Calculated properties

crystal	symmetry	theory	band gap by QSGW with the vertex [eV]	least direct gap by QSGW with the vertex [eV]	experiment
orthorhombic Cd2PbO4	#74	QSGW with the vertex	2.18	2.18	Cd2PbO4 (amorphous): optical gap 1.8 eV
monoclinic AlCdCuTe3	#8	QSGW with the vertex	1.72	1.72	-